Simulation summary

ZrFe2Si2 in I4/mmm by r²SCAN => magnetic moment 5.0 μB per formula unit
Rb2IBr8 in P-1 by r2SCAN+rVV10 => total magnetic moment 0.00 μB/formula unit
CrNiF$_4$ in #65 by GGA-PBEsol (remark: not the ground state) => magnetic moment per formula unit 5.09 μB
Ca$_2$Pd$_6$Be in #225 by r²SCAN => magnetic moment per formula unit 0.00 μB
ScAlSiO5 in C2/c by r²SCAN => net magnetic moment 0.00 μB/formula unit
Ti4SnO10 in P42/mnm by r2SCAN+rVV10 => net magnetic moment 0.00 μB/formula unit
Al2Hf3N5 in P3m1 by r²SCAN => magnetic moment 0.00 μB per formula unit
SrMg5Sn3N8 in P1 by r²SCAN => net moment per formula unit 0.00 μB